Simulation summary

monoclinic Sr5Ga6O14 (P21/c) by HSE06 -> calculated band gap 4.76 eV
Se2O2F2 (C2) by r2SCAN+rVV10 -> energy above the convex hull 122 meV/atom, crystal binding energy relative to isolated atoms 3.19 eV/atom, theoretical density 4.03 g/cc
monoclinic ZrSc2Fe3Pt6 (C2/m) by PBEsol+SOC -> density of electronic states g(E) within roughly 0.4 eV on either side of the Fermi level 0.742 states/eV per atom, largest local magnetic moment (spin contribution) 2.547 Bohr magnetons, largest single-atom μ_orb (magnitude) 0.075 Bohr magnetons
triclinic C8H7N3O3S (P-1) by HSE06 -> calculated band gap 3.01 eV
Ca5V3O12 (Pnma) by r2SCAN+U -> energy above the convex hull 0.0 meV/atom, theoretical density 3.22 g/cc
C5H6N3NaO7 (P21/m) by r2SCAN + SOC -> hole-band spin splitting 0.00 meV, spin-splitting parameter α of the valence band 0.00 eV Å, spin-splitting energy ΔE (CB) 0.00 meV, spin-splitting parameter α of the conduction band 0.00 eV Å
orthorhombic ZrNi5B2 (Immm) by r²SCAN -> reflectivity for light of wavelength 450 nm 60 %, reflectivity for light of wavelength 550 nm 64 %, reflectivity for light of wavelength 633 nm 63 %, reflectivity for light of wavelength 650 nm 64 %
cubic Y6Al2N (Fm-3m) by r2SCAN with the coupling to phonons -> Sommerfeld coefficient γ (r2SCAN, SOC-corrected where applicable) 31.75 mJ/(mol K²)